DFT results

GdTmCu2O4 [P-3m1, no. 164] by DFT (r2SCAN) → atomic volume 15.3 Å^3/atom
CuCoAlSe4 [P4122] by DFT (r2SCAN) → phonon free energy Fph(50 K) 33 meV atom⁻¹, phonon free energy Fph(100 K) 30 meV atom⁻¹, phonon free energy Fph(200 K) 12 meV atom⁻¹, phonon free energy Fph(298 K) -16 meV atom⁻¹, phonon free energy Fph(600 K) -144 meV atom⁻¹, phonon free energy Fph(1000 K) -374 meV atom⁻¹
Cu2AgAu2Al2 [C2/m] by DFT (r2SCAN) → Cu 3d partial density of states at the Fermi level per eV per Cu atom 0.071, Ag 4d partial density of states at the Fermi level per eV per Ag atom 0.047, Au 5d partial density of states at the Fermi level per eV per Au atom 0.066, Al 3p partial density of states at the Fermi level per eV per Al atom 0.31
SrGaF5 [C2/c] by DFT (r2SCAN) → √⟨u²⟩ per Cartesian component for Sr at 298 K 0.093 Å, √⟨u²⟩ per Cartesian component for Ga at 298 K 0.086 Å, √⟨u²⟩ per Cartesian component for F at 298 K 0.160 Å